{"compound": "ZrTiCr2Mn2", "space_group": "Imm2", "method": "DFT (r2SCAN)", "mass per unit volume [g/cm3]": 6.36, "E_compound − E_competing phases [meV per atom]": 83, "cohesive energy [eV/atom]": 3.97, "DOS(E_F) [per eV per atom]": 0.88}
{"compound": "MnRh3H4", "space_group": "Pm-3m", "method": "DFT (r2SCAN)", "J_s [T]": 1.04, "degree of spin polarisation at the Fermi energy [%]": 11}
{"compound": "Rb3SiS3", "space_group": "C2/m", "method": "hybrid DFT (HSE06)", "calculated band gap E_g [eV]": 3.57}
{"compound": "KCaBiBr6", "space_group": "P-31c", "method": "r²SCAN+rVV10", "conduction-band density-of-states effective mass [m₀]": 8.9, "effective density of states in the conduction band at 300 K [per cm³]": 6.7e+20, "energy separation between the two lowest conduction bands [eV]": 0.00, "hole effective mass m_h* [m₀]": 11, "m_dh* [m₀]": 15, "effective valence band density of states (300 K) [per cm³]": 1.5e+21}
{"compound": "CsSc2OTeSe", "space_group": "P4mm", "method": "DFT (r2SCAN)", "net spin moment [μ_B/atom]": 0.00}
{"compound": "CuNb2O6", "space_group": "I222", "experiment": "CuNb2O6 (phase not stated): density 5.6 g/cm³", "method": "r²SCAN+U", "mass per unit volume [g/cm3]": 5.36, "E_compound − E_competing phases [meV per atom]": 26}
{"compound": "MgAgAu2Zn2", "space_group": "P-3m1", "method": "DFT (r2SCAN)", "second-order elastic constant C11 [GPa]": 178, "second-order elastic constant C12 [GPa]": 101, "second-order elastic constant C13 [GPa]": 65.0, "second-order elastic constant C33 [GPa]": 136, "second-order elastic constant C44 [GPa]": 29.0, "second-order elastic constant C14 [GPa]": -2.2}
{"compound": "CaLa2Bi2", "space_group": "P4/mbm", "method": "r²SCAN+rVV10", "ε_2^inter(3 eV)": 12, "ε_2^inter(5 eV)": 8.8}